Crystal; Space group; Functional; Result
Mg₂TiSiO₆; R3̄; r2SCAN; unit cell volume (hexagonal axes, Z = 6) 570.0 Å³
Pb₄SnS₄Te; R3m; r²SCAN+rVV10; "unit cell volume (hexagonal axes, Z = 3) 813.5 Å³; volume per atom 27.12 Å³"
La₂NiIr; Cm; PET-OMat-S (machine-learned potential); "unit cell volume 229.0 Å³; number of atoms in the cell 8; volume per atom 28.62 Å³"
lutetium monotelluride (LuTe); P4/nmm; optB88-vdW; unit cell volume (Z = 2) 110.4 Å³
Ca₄Te₃O; Pm3̄m; LDA; "unit cell volume (8 atoms) 214.6 Å³; volume per atom 26.82 Å³"
B2 CuY; -; r2SCAN; "unit cell volume (Z = 1) 41.57 Å³; volume per atom 20.78 Å³"
γ-CuTi-type TiAg; -; r2SCAN; unit cell volume (4 atoms) 68.53 Å³
Ba₂Y₃Te₄F₂; P3̄m1; r²SCAN+rVV10; "unit cell volume 312.6 Å³; number of formula units Z 1"
MgYGaSn; Pmmm; PBEsol; "unit cell volume 87.12 Å³; number of atoms in the cell 4"
LiNiRhAs; P4/nmm; r2SCAN; "unit cell volume 95.68 Å³; number of atoms in the cell 8"
Ta₂Fe₃Ga; P6₃/mmc; PBE; unit cell volume (Z = 2) 163.4 Å³
CuPt-ordered GaP₀.₅As₀.₅; -; GFN1-xTB (tight binding); "unit cell volume (hexagonal axes) 278.4 Å³; number of atoms in the cell 12"
GaV4S8; F-43m; revPBE; "unit cell volume 945.9 Å³; number of atoms in the cell 52"
Ba₂Ag₂Te₂Se; C2/m; r2SCAN; "unit cell volume 477.3 Å³; number of formula units Z 2; volume per atom 34.09 Å³"
FrRb₃TeSe; I2₁2₁2₁; HSE06; unit cell volume (Z = 4) 1212 Å³
CuHgPCl; P1̄; r²SCAN+rVV10; unit cell volume (Z = 12) 981.1 Å³
ScPdAl₅; P4/mmm; PBEsol; unit cell volume (Z = 1) 118.7 Å³
Ti₅Al₂C₃ MAX phase; -; LDA; "unit cell volume (hexagonal axes) 377.8 Å³; number of formula units Z 3"
IrAs3; Im-3; AM05; "unit cell volume (32 atoms) 608.0 Å³; volume per atom 19.00 Å³"
CuRu₃Al₂; P3̄m1; r2SCAN; "unit cell volume 78.30 Å³; number of atoms in the cell 6; volume per atom 13.05 Å³"
TaGe; F4̄3m; r2SCAN; "unit cell volume 196.5 Å³; number of atoms in the cell 8"
ZnSc₂GeN₄; I4̄; r²SCAN0+SOC; "unit cell volume (16 atoms) 203.4 Å³; volume per atom 12.71 Å³"
K3LiCd2H8; P-3m1; r2SCAN; "unit cell volume (14 atoms) 223.0 Å³; volume per atom 15.93 Å³"
C₁₇H₁₆BrNO; P2₁; r²SCAN+rVV10; "unit cell volume 684.0 Å³; number of atoms in the cell 72"